With rVV10, we obtain for tetragonal I (space group I4/mmm) (remark: doubtful) a mean magnitude of the group velocity on the Fermi surface of 12.17 10⁵ m/s.
Calculations on HfN (space group P63/mmc) (-0.75% uniaxial strain along [0001]) with HSE (remark: doubtful) yield a mean magnitude of the group velocity on the Fermi surface of 8.205 10⁵ m/s.
Calculations on D022-type Ni₃Al with GGA-PBEsol yield a mean magnitude of the group velocity on the Fermi surface of 1.814 10⁵ m/s, a Voigt–Reuss–Hill shear modulus of 77.19 GPa, an E_VRH of 205.4 GPa, a stiffness matrix element C11 of 276.6 GPa, a stiffness matrix element C12 of 141.5 GPa and a stiffness matrix element C13 of 188.1 GPa. In the lab, Ni3Al (Pm-3m) shows a Young's modulus of 200 GPa. In the lab, Ni3Al (γ', Pm-3m) shows a shear modulus of 77 GPa (polycrystalline average).
With HISS, we obtain for rhombohedral intermetallic CdAg (space group R-3m) (remark: doubtful) a mean magnitude of the group velocity on the Fermi surface of 14.87 10⁵ m/s.
Calculations on rhombohedral intermetallic Sr₂PtLi (space group R3m) (fixed Sr₂PtZn cell) with rMS-RPBEl (remark: doubtful) yield a mean magnitude of the group velocity on the Fermi surface of 4.415 10⁵ m/s.
With r²SCAN, we obtain for tetragonal intermetallic K₂SrIn (space group P4/mmm) (remark: doubtful) a mean magnitude of the group velocity on the Fermi surface of 2.947 10⁵ m/s.
Calculations on tetragonal intermetallic MoNi₂Cu (space group P4/mmm) with GGA-PBEsol (remark: doubtful) yield a mean magnitude of the group velocity on the Fermi surface of 3.521 10⁵ m/s.
With r2SCAN+rVV10, we obtain for cubic intermetallic MgScPtRh (space group F-43m) a mean magnitude of the group velocity on the Fermi surface of 4.166 10⁵ m/s.